Calculated properties

With r²SCAN, we obtain for ordered Ga0.75Al0.25N (space group P3m1, trigonal) a conventional cell volume (8 atoms) of 89.41 Å³. With GGA-PBEsol, we obtain for Nb3Mo3Al2 (space group R32, rhombohedral) a unit cell volume (hexagonal axes, 24 atoms) of 381.6 Å³ and a volume per atom of 15.90 Å³.